DFT results

We ran r2SCAN meta-GGA on Ti3Fe8Al [R3m] and found that its theoretical band-gap energy is 0.00 eV.
When Sc2P3N7 [P-421m] is calculated with GW (G0W0@r2SCAN), the theoretical band-gap energy is 4.75 eV.
When hexagonal Sc3Pd2Al3Ga [P-6] is calculated with TM, the theoretical band-gap energy is 0.00 eV.
When trigonal CuScO [P-3] is calculated with r2SCAN meta-GGA, the theoretical band-gap energy is 0.00 eV.
We ran r2SCAN+rVV10 on KTaW6S14 [P-6] and found that its theoretical band-gap energy is 1.81 eV.
We ran HSE06 hybrid DFT on La2Ce4O11 [C2/m] and found that its theoretical band-gap energy is 3.28 eV.
We ran HSE06 hybrid DFT on tetragonal Eu2H2IBr [P4mm] and found that its theoretical band-gap energy is 2.51 eV.
When the (10-10) surface of trigonal HfNiAuAl [P-3m1] (11.0-Å-thick slab) is calculated with HSE06 hybrid DFT, the theoretical band-gap energy is 0.00 eV.
We ran HSE06 hybrid DFT on orthorhombic CuGaSeS [I212121] and found that its theoretical band-gap energy is 1.74 eV. Experiment gives CuGaSeS (I-42d) an optical gap of 1.92 eV (absorption).
When tetragonal InGaB2N4 [I-42m] ((110)-plane biaxial strain: -0.8%) is calculated with HSE06 hybrid DFT, the theoretical band-gap energy is 3.34 eV.
When NaTaOCl4 [C2] (-0.8% biaxial strain in the (100) plane) is calculated with GGA-PBEsol, the theoretical band-gap energy is 2.64 eV.
When orthorhombic Fr2PtBi2 [Cmcm] is calculated with r2SCAN+rVV10, the theoretical band-gap energy is 0.59 eV.
We ran HSE06 hybrid DFT on the (100) surface of W2RuSe4 [P-1] (13.1 Å film) and found that its theoretical band-gap energy is 1.18 eV.
We ran HSE06 hybrid DFT on tetragonal Ba5PbI4 [I4/m] and found that its theoretical band-gap energy is 0.00 eV.
We ran r2SCAN meta-GGA on tetragonal Ti4NiRh [P4/mmm] and found that its theoretical band-gap energy is 0.00 eV.
We ran GAM on Cr2Ga [I4/mmm] and found that its theoretical band-gap energy is 0.00 eV.